tetragonal TiZrBi in P4/nmm, No. 129 by vdW-DF3-opt2 => cell volume V 133.4 Å³, number of formula units Z 2
rhombohedral SrLaSn6 in R-3m, No. 166 by r2SCAN meta-GGA => unit-cell volume (hexagonal axes, 48 atoms) 1367 Å³, volume per atom 28.48 Å³
zinc rhodate spinel by CHGNet 0.3.0 (machine-learned potential) => cell volume V (Z = 8) 647.8 Å³
monoclinic Na3Mn3Si2O10 in Pm, No. 6 by r2SCAN+U => unit cell volume (Z = 1) 232.2 Å³
orthorhombic Sr3Ti2CrO9 in Cmmm, No. 65 by PBE+U => volume of the unit cell 363.0 Å³, number of atoms in the cell 30
tetragonal HfTaFe2 in P4/mmm, No. 123 by r2SCAN meta-GGA => volume of the conventional unit cell (Z = 1) 59.60 Å³, volume per atom 14.90 Å³
orthorhombic Ru3Ni in Immm, No. 71 by DFT (PBEsol) => unit-cell volume 102.4 Å³, number of formula units Z 2
monoclinic CrFeP2 in P21/m, No. 11 by r2SCAN meta-GGA => unit cell volume (Z = 2) 98.00 Å³
Nb2Zn in I4/mmm by r2SCAN meta-GGA => volume of the conventional unit cell 100.3 Å³, number of atoms in the cell 6
MnSe in P-3m1 by r2SCAN+rVV10 => unit cell volume 92.96 Å³, number of atoms in the cell 4, volume per atom 23.24 Å³
SnHfSSe3 in P3m1 by PET-MAD-S 1.6+D3(BJ) (machine-learned potential) => unit-cell volume (6 atoms) 150.1 Å³
rhombohedral CdInAlO4 in R3m, No. 160 by DFT (PBEsol) => volume of the unit cell (hexagonal axes, 21 atoms) 256.3 Å³, volume per atom 12.20 Å³
TiNbCSi in R3m by SevenNet-l3i5 (machine-learned potential) => volume of the unit cell (hexagonal axes) 162.4 Å³, number of atoms in the cell 12, volume per atom 13.53 Å³
tetragonal Be3CaO4 in I-42m, No. 121 by PBEsol+U => unit cell volume (16 atoms) 138.3 Å³
B2 TiAu in Pm-3m by DFT (PBEsol) => unit cell volume (Z = 1) 33.56 Å³
tetragonal Cu2AlBO4 in I-4, No. 82 by SevenNet-l3i5 (machine-learned potential) => volume of the unit cell 156.2 Å³, number of atoms in the cell 16